Calculated properties

compound	space group	theory	result
Heusler Ni2HfAl	No. 225	DFT-r2SCAN	unit-cell volume (16 atoms) 219.7 Å³
Li5HfNAs2	No. 123	DFT-PBEsol	unit-cell volume (Z = 1) 131.6 Å³
AlFeCo2	P4/mmm	PET-OMat-S (machine-learned potential)	unit-cell volume (4 atoms) 46.20 Å³
yttrium scandium oxide (YScO3)	No. 185	DFT-r2SCAN	unit-cell volume 401.1 Å³; number of formula units Z 6
tungsten tantalum titanium carbide (WTaTiC3)	No. 174	AM05	unit-cell volume 64.14 Å³; number of atoms in the cell 6; volume per atom 10.69 Å³
B4N2AsP	No. 6	optPBE-vdW	unit-cell volume 74.42 Å³; number of atoms in the cell 8
Ga2GeSb	No. 122	r²SCAN+rVV10	unit-cell volume (16 atoms) 407.2 Å³; volume per atom 25.45 Å³
TaSbO5	No. 51	DFT-PBE	unit-cell volume (Z = 2) 202.9 Å³; volume per atom 14.50 Å³